Simulation summary

(110)-oriented tetragonal Cr1 F6 Nb1 surface [I4/mmm, tetragonal], terminated by half a layer of F, with CrNbF$_4$ beneath, from the bulk band edges by DFT-HSE06 -> surface ionization energy 5.68 eV
(101)-oriented tetragonal Ge1 In2 Te1 surface [I-42d, tetragonal], terminated by half a layer of Te, with In beneath, from the bulk band edges by r2SCAN+rVV10 -> surface ionization energy 5.14 eV
(01-12)-oriented ilmenite CdSnO$_3$ surface, O-terminated, with O and Cd beneath, from the bulk band edges by DFT-HSE06 -> surface ionization energy 7.51 eV
orthorhombic Ga1 In1 Se2 [Pmma, orthorhombic], nanosheet, 1 layer by rVV10 -> surface ionization energy 5.92 eV
(001)-oriented orthorhombic C1 Ca4 N4 surface [Pnma, orthorhombic], Ca-terminated, with N beneath, from the bulk band edges by DFT-r2SCAN -> surface ionization energy 2.03 eV
(110)-oriented cubic I1 Li1 surface [Fm-3m, cubic], 8.4 Å film by r2SCAN+rVV10 -> surface ionization energy 6.17 eV [experimental value: I1 Li1 (Fm-3m): surface ionisation energy = 7.3 eV (photoemission threshold)]
(102)-oriented monoclinic La$_2$SiO$_5$ surface, terminated by 2 O, with O beneath, from the bulk band edges by DFT-HSE06 -> surface ionization energy 7.03 eV
monoclinic Ga2 In1 Se1 Te2 [Cm, monoclinic], nanosheet, 2 layers by optB88-vdW -> surface ionization energy 5.04 eV
(11-20)-oriented rhombohedral Cd1 Pb2 Sn1 Te4 surface [R3m, rhombohedral], 4.5 Å film by DFT-r2SCAN -> surface ionization energy 5.07 eV
(010)-oriented marcasite-type RuAs$_2$ surface, As-terminated, with Ru beneath, from the bulk band edges by DFT-r2SCAN -> surface ionization energy 5.59 eV
(001)-oriented tetragonal Ba2 O1 Te1 surface [P4/nmm, tetragonal], Ba-terminated, with Te beneath, from the bulk band edges by DFT-HSE06 -> surface ionization energy 4.43 eV
(101)-oriented tetragonal Cu1 Li3 O3 surface [P4$_2$/mnm, tetragonal] by r2SCAN+rVV10 -> surface ionization energy 4.83 eV